Calculated properties

## Ba4S (Pm-3m)
r2SCAN+rVV10 results
Drude plasma energy ħΩ_p: 2.04 eV
r.m.s. Fermi speed: 2.80 ×10⁵ m/s
λ × ρ0: 34.0 ×10⁻¹⁶ Ω m²

## AuIrS2 (P2/c), 193Ir Mössbauer spectrum
r2SCAN results
Ir Mössbauer shift δ (w.r.t. Ir metal): -0.48 mm/s

## Sb2S3 (P-1), holes
r2SCAN + SOC results
Seebeck coefficient at 300 K and a carrier concentration of 1e+18 cm⁻³: 573 μV K⁻¹
Seebeck coefficient at 300 K and a carrier concentration of 1e+19 cm⁻³: 375 μV K⁻¹
Seebeck coefficient at 300 K and a carrier concentration of 1e+20 cm⁻³: 185 μV K⁻¹
Seebeck coefficient at 300 K and a carrier concentration of 1e+21 cm⁻³: 45 μV K⁻¹

## KCuTe, film, in (11-20) orientation,, ~11 Å thick, indexed on the ordered crystal's axes, outermost K replaced by Na
PBEsol results
average nearest-neighbor distance: 2.713 Å
thickness t measured between outermost atomic centres: 9.120 Å
distance from a substituent to the closest unsubstituted atom of the slab: 3.169 Å

## SrAl2Se2S2 (Cccm)
r2SCAN+rVV10 results
stiffness coefficient c44: 16.4 GPa
stiffness coefficient c55: 26.7 GPa
stiffness coefficient c66: 26.0 GPa

## Sr12Pd6In (Im-3)
r2SCAN results
smallest palladium–palladium separation d_min: 2.67 Å
dNN(Sr–Pd): 3.02 Å
dNN(Sr–In): 3.92 Å

## Ca4SbPO (I4mm), for T = 300 K
r2SCAN results
upper cut-off frequency enclosing 50% of the integrated spectral thermal conductivity κ(ω) for 100 nm grains: 68 cm^-1
upper cut-off frequency enclosing 90% of the integrated spectral thermal conductivity κ(ω) for 100 nm grains: 299 cm^-1

## La2CoAg (Amm2)
r2SCAN results
volume: 26.1 Å3/atom

## BaAgCuBr5 (C2/c)
r2SCAN+U+rVV10 results
dNN(Cu–Br): 2.41 Å
dNN(Ag–Br): 2.57 Å
dNN(Ba–Br): 3.28 Å

## CuSn2SeS3 (R-3m)
r2SCAN results
electric field gradient (EFG) Vzz at copper nuclei: 2.57 ×10²¹ V/m²
asymmetry parameter η of the Cu EFG tensor: 0.00
size of the Cu NMR quadrupolar coupling CQ: 13.7 MHz
maximum copper nuclear quadrupole resonance (NQR) frequency: 6.84 MHz
electric field gradient (EFG) Vzz at selenium nuclei: 3.52 ×10²¹ V/m²
asymmetry parameter η of the Se EFG tensor: 0.00

## alpha-Sr2Cu(BO3)2, for T = 300 K
r2SCAN results
median mean free path of heat-carrying phonons: 28 nm
median group velocity of heat-carrying phonons: 2.6 km/s
median relaxation time τ of the heat carriers: 9.2 ps

## monoclinic HfO2 (P21/c), S on O's site next to interstitial N
HSE06 results
remark: S_O–N_i(-3) may not be converged; S_O–N_i can rearrange into a lower defect; N_i(-3) can rearrange into a lower defect; the host may rearrange around N_i(-3); N_i can rearrange into a lower defect; a level of S_O–N_i may be missing
association energy (Fermi level at the conduction band minimum, energy cost of separating the pair): 0.33 eV

## P-4m2 InGaP2(100) [zincblende (110)] on P-3m1 HfS2(0001)
r2SCAN+rVV10 with HSE06 band edges results
hole barrier from InGaP2 into HfS2: 1.10 eV
electron barrier from HfS2 into InGaP2: 1.03 eV

## BeZnSi2P4 (I-4)
r2SCAN results
heat of formation: -0.42 eV per atom

## Mn2ZnN (Cmcm)
r2SCAN results
stiffness coefficient c44: 84.3 GPa
stiffness coefficient c55: 83.6 GPa
stiffness coefficient c66: 91.3 GPa

## Lu3Y13O24 (C2)
r2SCAN results
remark: signs depend on the cell's orientation
ionic contribution to the electro-optic coefficient r12: 0.17 pm/V
ionic contribution to the electro-optic coefficient r32: -0.08 pm/V
ionic contribution to the electro-optic coefficient r61: 0.09 pm/V
ionic contribution to the electro-optic coefficient r43: -0.06 pm/V
ionic contribution to the electro-optic coefficient r22: 0.04 pm/V
ionic contribution to the electro-optic coefficient r41: -0.03 pm/V

## 6R-CaGe2 (R-3m), electron carriers
r2SCAN + SOC results
remark: The undoped crystal's own electrons and holes change the coefficient by 10 μV/K or more up to 10²¹ per cm³ at 300 K, up to 10²¹ at 600 K and up to 10²¹ at 900 K, and the second set's often at heavier doping and lower temperature too. Those values hang on the overlap, and on giving electrons and holes the same relaxation time. r2SCAN can close a real gap. HSE06 gives these bands no gap
Seebeck coefficient at 600 K and a carrier concentration of 1e+18 cm⁻³: -65 μV K⁻¹
Seebeck coefficient at 600 K and a carrier concentration of 1e+19 cm⁻³: -66 μV K⁻¹
Seebeck coefficient at 600 K and a carrier concentration of 1e+20 cm⁻³: -71 μV K⁻¹
Seebeck coefficient at 600 K and a carrier concentration of 1e+21 cm⁻³: -74 μV K⁻¹

## Ag3Hg (P63/mmc)
r2SCAN with the coupling to phonons results
r2SCAN Sommerfeld coefficient: 3.15 mJ/(mol K²)

## C2/m Gd3BiO3(100) on Pm-3m PbTiO3(100)
r2SCAN+rVV10 results
work per unit area to separate the interface into two free surfaces: 1.72 J m⁻²
smallest cross-interface atomic separation: 1.89 Å
interface dipole potential step ΔV: -0.533 eV

## LaBi3O4I4 (Amm2)
r2SCAN+rVV10 results
hull distance: 5 meV/atom
cohesive energy (E_coh): 4.02 eV per atom
ρ: 7.40 g/cc
formation enthalpy with spin-orbit coupling: -1.476 eV per atom

## ScMg12 (I4/mmm)
r2SCAN results
spectral width of the hyperbolic regime: 0.00 eV
mean imaginary part of the interband dielectric function from 800 to 2500 nm: 64

## BaFeCoP2 (C2)
r2SCAN+rVV10 results
remark: doubtful: it includes the strain energy of another functional's geometry
total energy with respect to the I-4m2-ordered phase: 5.434 meV/atom

## ScRh3C (Pm-3m)
r2SCAN results
bulk modulus B: 232 GPa

## L21 Mn2TiSi
r2SCAN results
3d-projected local density of states at the Fermi level per eV per manganese atom: 1.10
3d-projected local density of states at the Fermi level per eV per titanium atom: 0.12
3p-projected local density of states at the Fermi level per eV per silicon atom: 0.021

## LiTiPd2 (Fm-3m), (221) surface
r2SCAN results
WF: 3.87 eV

## YRhPd2B (P4/mmm)
r2SCAN results
unscreened free-carrier plasma energy ħω_p: 3.76 eV
lowest unscreened intraband plasma energy over electric-field directions: 3.62 eV
lowest-energy plasmon: 13.45 eV
absorptance averaged over the solar spectrum in the opaque limit: 50 %
luminous transmittance of a 10 nm thick film: 19 %
spectral width of the hyperbolic regime: 0.00 eV

## BaCaZnBi2 (Cmc21)
GW (G0W0@HSE06) results
computed Eg: 0.57 eV

## SrSnS3 (Cmcm)
r2SCAN results
dNN(Sn–S): 2.55 Å
dNN(Sr–S): 2.95 Å

## Mg3V2O8 (Cmce), +1.5% biaxial strain parallel to (100), zero out-of-plane strain
PBEsol results
lowest optical-branch frequency at the BZ center (negative for an imaginary mode): 136.9 cm^-1
orientationally averaged electronic relative permittivity εr,∞: 3.767
direction-averaged n(0): 1.941

## Ba2SrMg3 (P4/mmm)
r2SCAN results
spectral width of the hyperbolic regime: 0.00 eV
mean imaginary part of the interband dielectric function from 800 to 2500 nm: 23

## Cs2SrPb2Se4 (C2/m), (010) surface, 8.6 Å thick layer
r2SCAN results
VBM depth below vacuum: 4.37 eV

## SrMoF6 (Fm-3m)
PBEsol results
cell length a: 8.695 Å